Zn₃BeSe₄ (I4̄2m, #121) was studied in HSE06 with spin-orbit coupling where it matters, averaged at 300 K, over all directions, where its ⟨mh*⟩ (HSE06) equals 0.67 m0.